Computed values

At the r2SCAN meta-GGA level, intermetallic Zr4FeCo3 in No. 139 shows a ΔHf of -0.26 eV atom⁻¹.

At the r2SCAN meta-GGA level, Ti2O(PO4)2·2H2O in No. 2 shows a ΔHf of -2.29 eV atom⁻¹.

According to revTPSS, C14 ScFe2 in No. 194 has a ΔHf of -0.20 eV atom⁻¹.

At the r2SCAN meta-GGA level, a randomly substituted solid solution of Co0.254Ni0.746 in No. 225 shows a ΔHf of 0.00 eV atom⁻¹.

According to r2SCAN meta-GGA, LaAu2GeSb in No. 129 has a ΔHf of -0.64 eV atom⁻¹.

According to r2SCAN meta-GGA, the yttrium palladium platinum germanide YPdPt2Ge2 in No. 164 has a ΔHf of -0.86 eV atom⁻¹.

According to HSE06 hybrid DFT, intermetallic Mg6HfZr2In3 in No. 12 has a ΔHf of -0.21 eV atom⁻¹.

According to r2SCAN meta-GGA, BaRhGa in P213 has a ΔHf of -0.59 eV atom⁻¹.